CsTa2HO5 [I41md] by DFT (r2SCAN) => magnetic moment 0.00 μB per formula unit